r²SCAN run on Ba2Zn4BiP3 (space group C222) finished: density = 6.196 g/cm³, mean distance to the nearest neighbour = 2.734 Å, lattice constant a = 6.426 Å, lattice constant b = 9.982 Å, lattice constant c = 7.003 Å, mean distance from Bi to its 4 nearest neighbours = 2.859 Å
r²SCAN run on NaCl-type SrO(110), SrO termination above SrO finished: surface energy = 1.33 J/m2
r²SCAN run on W2NiRh (space group Pmm2) finished: states at the Fermi level per eV per atom of its element (W 5d) = 0.63, states at the Fermi level per eV per atom of its element (Ni 3d) = 0.65, states at the Fermi level per eV per atom of its element (Rh 4d) = 0.36
r²SCAN run on Ba2Co2Ge2N (space group P-1) finished: largest spin moment within a sphere = 0.87 μB
r²SCAN run on Y6PtSe2S3 (space group C2/m) finished: width of hyperbolic range = 0.00 eV, mean interband ε2 from 800 to 2500 nm = 27
r²SCAN run on ScZr4TiSi4 (space group P4/m) finished: resistivity times mean free path along worst axis = 34.1 ×10⁻¹⁶ Ω m², spin polarisation of current = 13 %
PBEsol run on full-Heusler Co2FeSi, +1.5% biaxial strain in the (001) plane finished: lowest optical phonon at the zone centre (negative if imaginary) = 206.7 cm⁻¹
r²SCAN run on CoPd2S2 (space group Ibam) finished: quadrupole coupling size (S) = 5.64 MHz, highest NQR line (S) = 2.83 MHz
r²SCAN+rVV10 run on MoS2/InSe van der Waals heterostructure finished: binding energy = 14.3 meV/Å², spacing = 3.43 Å, interface dipole = 0.00611 eV
r²SCAN+rVV10 run on RuBi4Cl2 (space group I4/m) finished: nearest neighbours (Ru–Bi) = 2.77 Å, nearest neighbours (Bi–Cl) = 2.83 Å
r²SCAN run on Ru4FeIr4 (space group I4/mmm), (101) surface, 13.6 Å film finished: density of states within about 0.2 eV of the Fermi level = 1.072 states/eV per atom, spin polarisation near the Fermi level = -3.85 %, largest spin moment on one atom = 3.187 μB
r²SCAN+rVV10 run on SrHfBi2 (space group R-3m) finished: field gradient Vzz (Sr) = -0.06 ×10²¹ V/m², field gradient's asymmetry (Sr) = 0.00, quadrupole coupling size (Sr) = 0.469 MHz, highest NQR line (Sr) = 0.078 MHz, field gradient Vzz (Hf) = -6.18 ×10²¹ V/m², field gradient's asymmetry (Hf) = 0.00